Calculated properties

According to r2SCAN+U, UIn₂PbBr₈ (P1̄) has an electron density-of-states effective mass of 9.3 m_0, an effective density of states in the conduction band at 300 K of 7.2e+20 cm⁻³, an energy separation to the next conduction band of the same spin of 0.10 eV, a spin splitting between the conduction band edges of 0.99 eV, a m_h* of 2.7 m_0 and a valence band DOS mass of 2.0 m_0.
At the r2SCAN+rVV10 level, Ba₅Sb₂O₂ (C2/m) shows an electron density-of-states effective mass of 1.8 m_0, an effective density of states in the conduction band at 300 K of 6e+19 cm⁻³, a CB1–CB2 separation of 0.20 eV, a m_h* of 1.9 m_0, a valence band DOS mass of 3.9 m_0 and an effective DOS N_v (T = 300 K) of 2e+20 cm⁻³.
According to r²SCAN, GaIn₂NaF₆ (Fm3̄m) has an electron density-of-states effective mass of 1.2 m_0, an effective density of states in the conduction band at 300 K of 3.1e+19 cm⁻³, a CB1–CB2 separation of 1.11 eV, a m_h* of 2.0 m_0, a valence band DOS mass of 4.8 m_0 and an effective DOS N_v (T = 300 K) of 2.7e+20 cm⁻³.
At the r2SCAN+U level, Na₅LiFe₂C₂O₁₄P₂ (Pm) shows an electron density-of-states effective mass of 3.5 m_0, an effective density of states in the conduction band at 300 K of 1.7e+20 cm⁻³, an energy separation to the next conduction band of the same spin of 0.10 eV, a valence band DOS mass of 23 m_0, an effective DOS N_v (T = 300 K) of 2.8e+21 cm⁻³ and an energy separation to the next valence band of the same spin of 0.09 eV.
At the r2SCAN+rVV10 level, Tl8PaSe6 (R-3) shows an electron density-of-states effective mass of 0.65 m_0, an effective density of states in the conduction band at 300 K of 1.3e+19 cm⁻³, an energy separation to the next conduction band of the same spin of 0.54 eV, a spin splitting between the conduction band edges of 0.04 eV, a valence band DOS mass of 9.6 m_0 and an effective DOS N_v (T = 300 K) of 7.5e+20 cm⁻³.
According to r²SCAN, MgSiP₂ (Pna2₁) has an electron density-of-states effective mass of 1.8 m_0, an effective density of states in the conduction band at 300 K of 6e+19 cm⁻³, a CB1–CB2 separation of 0.00 eV, a m_h* of 0.65 m_0, a valence band DOS mass of 0.85 m_0 and an effective DOS N_v (T = 300 K) of 2e+19 cm⁻³.
According to r²SCAN, AgTiO₅As (C2/c) has an electron density-of-states effective mass of 1.6 m_0, an effective density of states in the conduction band at 300 K of 5e+19 cm⁻³, a CB1–CB2 separation of 0.24 eV, a m_h* of 5.5 m_0, a valence band DOS mass of 9.2 m_0 and an effective DOS N_v (T = 300 K) of 7e+20 cm⁻³.
According to r²SCAN, Ag2PbZrF8 (Pmmm) has an electron density-of-states effective mass of 1.6 m_0, an effective density of states in the conduction band at 300 K of 5.2e+19 cm⁻³, a CB1–CB2 separation of 0.30 eV, a m_h* of 19 m_0, a valence band DOS mass of 19 m_0 and an effective DOS N_v (T = 300 K) of 2.1e+21 cm⁻³.